Calculated properties

Ho5In3 [I4/mcm] / r2SCAN / interband contribution to ε2 at 3 eV 11 / interband contribution to ε2 at 5 eV 6.7
Au5GaMg [P4/mmm, tetragonal] / r2SCAN / interband contribution to ε2 at 0.5 eV 69 / interband contribution to ε2 at 0.75 eV 43 / interband contribution to ε2 at 1 eV 21 / interband contribution to ε2 at 1.25 eV 22 / interband contribution to ε2 at 1.5 eV 18 / interband contribution to ε2 at 2 eV 9.9
AuGa5Mg [P4/mmm, tetragonal] / r2SCAN / interband contribution to ε2 at 0.5 eV 164 / interband contribution to ε2 at 0.75 eV 106 / interband contribution to ε2 at 1 eV 56 / interband contribution to ε2 at 1.25 eV 37 / interband contribution to ε2 at 1.5 eV 27 / interband contribution to ε2 at 2 eV 27
Ag2Ga3Zn [C2/m, monoclinic] / r2SCAN / interband contribution to ε2 at 0.5 eV 161 / interband contribution to ε2 at 0.75 eV 78 / interband contribution to ε2 at 1 eV 46 / interband contribution to ε2 at 1.25 eV 28 / interband contribution to ε2 at 1.5 eV 24 / interband contribution to ε2 at 2 eV 19
CaGe [Cmcm] / r2SCAN / interband contribution to ε2 at 3 eV 12 / interband contribution to ε2 at 5 eV 7.0
RhSb5Ti10 [I422, tetragonal] / r2SCAN / interband contribution to ε2 at 3 eV 14 / interband contribution to ε2 at 5 eV 9.4
V2W4Mo3 [P-3m1] / r2SCAN / interband contribution to ε2 at 3 eV 23 / interband contribution to ε2 at 5 eV 21
CaNiSn2 [P2_1/m, monoclinic] / r2SCAN / interband contribution to ε2 at 0.5 eV 35 / interband contribution to ε2 at 0.75 eV 28 / interband contribution to ε2 at 1 eV 19 / interband contribution to ε2 at 1.25 eV 16 / interband contribution to ε2 at 1.5 eV 13 / interband contribution to ε2 at 2 eV 13
B2CeRu [Pnma, orthorhombic] / r2SCAN / interband contribution to ε2 at 3 eV 19 / interband contribution to ε2 at 5 eV 11
AlCoNb6 [Pm-3, cubic] / r2SCAN / interband contribution to ε2 at 3 eV 18 / interband contribution to ε2 at 5 eV 11
Mg2RhSc2 [I4/mmm, tetragonal] / r2SCAN / interband contribution to ε2 at 0.5 eV 66 / interband contribution to ε2 at 0.75 eV 46 / interband contribution to ε2 at 1 eV 31 / interband contribution to ε2 at 1.25 eV 28 / interband contribution to ε2 at 1.5 eV 22 / interband contribution to ε2 at 2 eV 16
quaternary Heusler MnFeCoGa [F-43m] / r2SCAN / interband contribution to ε2 at 0.5 eV 76 / interband contribution to ε2 at 0.75 eV 42 / interband contribution to ε2 at 1 eV 32 / interband contribution to ε2 at 1.25 eV 29 / interband contribution to ε2 at 1.5 eV 27 / interband contribution to ε2 at 2 eV 26
Al13Mg7 [P-3m1, trigonal] / r2SCAN / interband contribution to ε2 at 3 eV 7.7 / interband contribution to ε2 at 5 eV 1.7
Pd5Sr6 [Immm, orthorhombic] / r2SCAN / interband contribution to ε2 at 3 eV 5.8 / interband contribution to ε2 at 5 eV 3.3
C2SSeTi4 [P-6m2, hexagonal] / r2SCAN / interband contribution to ε2 at 3 eV 9.3 / interband contribution to ε2 at 5 eV 13
Sb2ScZr [I4_1/amd, tetragonal] / r2SCAN+rVV10 / interband contribution to ε2 at 0.5 eV 33 / interband contribution to ε2 at 0.75 eV 15 / interband contribution to ε2 at 1 eV 11 / interband contribution to ε2 at 1.25 eV 10 / interband contribution to ε2 at 1.5 eV 11 / interband contribution to ε2 at 2 eV 13
Ge4InLa2Pd3 [P-4m2, tetragonal] / r2SCAN / interband contribution to ε2 at 3 eV 13 / interband contribution to ε2 at 5 eV 8.0
AgBa3Rh [P2_1/m, monoclinic] / r2SCAN / interband contribution to ε2 at 0.5 eV 44 / interband contribution to ε2 at 0.75 eV 24 / interband contribution to ε2 at 1 eV 13 / interband contribution to ε2 at 1.25 eV 13 / interband contribution to ε2 at 1.5 eV 13 / interband contribution to ε2 at 2 eV 12
Ca4N8Ta3Ti [R-3m, rhombohedral] / r2SCAN / interband contribution to ε2 at 3 eV 6.9 / interband contribution to ε2 at 5 eV 3.7
GaMg2Zn2 [Immm, orthorhombic] / r2SCAN / interband contribution to ε2 at 3 eV 13 / interband contribution to ε2 at 5 eV 2.4
C15 Pt2Y / r2SCAN / interband contribution to ε2 at 3 eV 13 / interband contribution to ε2 at 5 eV 5.4
Ga5Ir [I4/mcm, tetragonal] / r2SCAN / interband contribution to ε2 at 3 eV 27 / interband contribution to ε2 at 5 eV 11
Y4RuAl12 [Im-3m] / r2SCAN / interband contribution to ε2 at 3 eV 18 / interband contribution to ε2 at 5 eV 10
Mg5Pt6Sb [Immm, orthorhombic] / r2SCAN / interband contribution to ε2 at 0.5 eV 88 / interband contribution to ε2 at 0.75 eV 58 / interband contribution to ε2 at 1 eV 38 / interband contribution to ε2 at 1.25 eV 25 / interband contribution to ε2 at 1.5 eV 18 / interband contribution to ε2 at 2 eV 14
CuHfPtSc [F-43m, cubic] / r2SCAN / interband contribution to ε2 at 0.5 eV 113 / interband contribution to ε2 at 0.75 eV 50 / interband contribution to ε2 at 1 eV 35 / interband contribution to ε2 at 1.25 eV 16 / interband contribution to ε2 at 1.5 eV 11 / interband contribution to ε2 at 2 eV 6.4
Al2Cu3La [Cmcm, orthorhombic] / r2SCAN / interband contribution to ε2 at 0.5 eV 61 / interband contribution to ε2 at 0.75 eV 41 / interband contribution to ε2 at 1 eV 43 / interband contribution to ε2 at 1.25 eV 29 / interband contribution to ε2 at 1.5 eV 24 / interband contribution to ε2 at 2 eV 20
NiZnGa [Amm2] / r2SCAN / interband contribution to ε2 at 3 eV 13 / interband contribution to ε2 at 5 eV 8.7
Ag6P2Sr [P4/mmm, tetragonal] / r2SCAN / interband contribution to ε2 at 3 eV 8.2 / interband contribution to ε2 at 5 eV 5.1
NPdV2 [R3m, rhombohedral] / r2SCAN / interband contribution to ε2 at 3 eV 14 / interband contribution to ε2 at 5 eV 8.0
Al3ScSi2Y [Cm, monoclinic] / r2SCAN / interband contribution to ε2 at 3 eV 21 / interband contribution to ε2 at 5 eV 9.2
Sr2MgGa4Al3 [P-4m2] / r2SCAN / interband contribution to ε2 at 3 eV 20 / interband contribution to ε2 at 5 eV 4.7
La3Ni2Pd2Si4 [Immm] / r2SCAN / interband contribution to ε2 at 0.5 eV 75 / interband contribution to ε2 at 0.75 eV 36 / interband contribution to ε2 at 1 eV 28 / interband contribution to ε2 at 1.25 eV 21 / interband contribution to ε2 at 1.5 eV 16 / interband contribution to ε2 at 2 eV 10